compound & symmetry & method & remark & result \\
\hline
monoclinic Ir1 Ni6 Pd1 Si8 & Pm, monoclinic & DFT-PBEsol & - & volume of the unit cell 200.2 Å³; number of atoms in the cell 16 \\
rhombohedral F6 Pt1 Zn1 & R$\bar{3}$, rhombohedral & SevenNet-0 (machine-learned potential) & - & unit cell volume (hexagonal axes, Z = 3) 318.4 Å³ \\
BaAg2Ge2 & I4/mmm & DFT-r2SCAN & - & conventional cell volume 229.9 Å³; number of formula units Z 2 \\
triclinic Br1 C2 N1 O1 & P$\bar{1}$, triclinic & HSE06+D3 & - & cell volume V 205.7 Å³; number of formula units Z 2; volume per atom 20.57 Å³ \\
A15 Nb$_{3}$Au & - & DFT-HSE06 & - & unit cell volume 140.7 Å³; number of atoms in the cell 8 \\
orthorhombic Al2 As1 Au5 Sr1 & Pmn2$_{1}$, orthorhombic & DFT-r2SCAN & - & unit cell volume (72 atoms) 1423 Å³ \\
CuAlO2 & R-3m & DFT-PBE & - & cell volume (hexagonal axes, 12 atoms) 116.2 Å³ \\
hexagonal Co1 In8 & P$\bar{6}$2m, hexagonal & PET-OMat-S (machine-learned potential) & - & unit-cell volume (9 atoms) 221.0 Å³ \\
orthorhombic Ba1 N2 Si1 & Cmce, orthorhombic & MACE-MPA-0 (machine-learned potential) & - & volume of the conventional unit cell 501.7 Å³; number of formula units Z 8 \\
tetragonal Ge6 Ir8 Pb1 Si2 Sr2 Th1 & P4mm, tetragonal & DFT-r2SCAN & - & unit cell volume 369.6 Å³; number of formula units Z 1; volume per atom 18.48 Å³ \\
orthorhombic Mn1 Si1 W1 & Cmcm, orthorhombic & DFT-r2SCAN & - & volume of the conventional unit cell 303.1 Å³; number of formula units Z 8; volume per atom 12.63 Å³ \\
FeSi-type RuSi & P2$_{1}$3, cubic & PET-OMat-S (machine-learned potential) & - & volume of the conventional unit cell (Z = 4) 106.1 Å³ \\
wurtzite SiGe & P6$_{3}$mc, hexagonal & DFT (LDA) & - & cell volume V 83.64 Å³; number of atoms in the cell 4; volume per atom 20.91 Å³ \\
rhombohedral Mg16 Sr2 Zn1 & R3m, rhombohedral & DFT-r2SCAN & - & cell volume (hexagonal axes) 1436 Å³; number of atoms in the cell 57 \\
tetragonal Al1 Mo1 Rh2 & P4/mmm, tetragonal & PET-OMAD-S (machine-learned potential) & - & unit cell volume 54.76 Å³; number of formula units Z 1; volume per atom 13.69 Å³ \\
cubic Ba2 Ca1 Mo1 O6 & Fm$\bar{3}$m, cubic & DFT-r2SCAN & - & cell volume 593.3 Å³; number of formula units Z 4 \\
monoclinic Co1 Fe1 Ni1 Pt1 & Pm, monoclinic & PET-OMat-S (machine-learned potential) & - & unit cell volume 148.9 Å³; number of formula units Z 3; volume per atom 12.41 Å³ \\
cubic O6 Re1 W1 & Fm$\bar{3}$m, cubic & PET-OMat-S (machine-learned potential) & - & unit-cell volume (32 atoms) 448.9 Å³ \\
cubic Ge6 Ru7 Th4 & Im$\bar{3}$m, cubic & DFT-r2SCAN & - & cell volume 618.5 Å³; number of formula units Z 2; volume per atom 18.19 Å³ \\
anatase-type SnO$_{2}$ & I4$_{1}$/amd, tetragonal & WC & - & unit-cell volume (Z = 4) 164.1 Å³ \\
rhombohedral Li6 O6 Te1 & R$\bar{3}$, rhombohedral & DFT-PBEsol & doubtful & unit cell volume (hexagonal axes, 39 atoms) 408.2 Å³ \\
tetragonal Cl2 F4 Ir1 K1 & P4$_{2}$/mcm, tetragonal & DFT-r2SCAN & - & unit cell volume 330.6 Å³; number of atoms in the cell 16 \\
rhombohedral Cd3 S1 Se2 & R3, rhombohedral & DFT-r2SCAN & - & volume of the conventional unit cell (hexagonal axes, 36 atoms) 998.2 Å³ \\
ZnNiF6 & R-3 & r²SCAN+rVV10 & - & conventional cell volume (hexagonal axes, 24 atoms) 257.8 Å³ \\